Crystal & Symmetry & Functional & Result \\
\hline
Nb$_{2}$VO$_{6}$ & P4$_{2}$/mnm, no. 136 & r2SCAN+U & elastic bulk modulus 197 GPa \\
GeSiS$_{3}$ & P2$_{1}$/c, no. 14 & r2SCAN meta-GGA & elastic bulk modulus 14 GPa; shear modulus 10 GPa; modulus of elasticity 24 GPa \\